{"compound": "rhombohedral N2 Si1 Zn1", "space_group": "R3m", "system": "(0001) biaxial strain, ε = -3%", "method": "PBEsol", "lattice constant a [angstrom]": 2.964, "unit cell dimension c [angstrom]": 15.73, "density ρ [g cm⁻³]": 5.058, "average nearest-neighbor distance ⟨d_NN⟩ [angstrom]": 1.759, "minimum first-shell distance around N [angstrom]": 1.641, "longest N bond length in the first coordination shell [angstrom]": 2.073}
{"compound": "tetragonal Al2 As1 In1 P2", "space_group": "I4̄m2", "method": "PBEsol", "lattice constant a [angstrom]": 4.009, "unit cell dimension c [angstrom]": 17.02, "density ρ [g cm⁻³]": 3.709, "average nearest-neighbor distance ⟨d_NN⟩ [angstrom]": 2.422}
{"compound": "tetragonal Au1 Na5 O2 S1", "space_group": "P4/mmm", "method": "PBE", "lattice constant a [angstrom]": 4.588, "unit cell dimension c [angstrom]": 8.597}
{"compound": "hexagonal Mo1 N2 V1", "space_group": "P6̄m2", "method": "r2SCAN", "lattice constant a [angstrom]": 2.799, "unit cell dimension c [angstrom]": 10.94, "density ρ [g cm⁻³]": 7.823, "average nearest-neighbor distance ⟨d_NN⟩ [angstrom]": 2.095}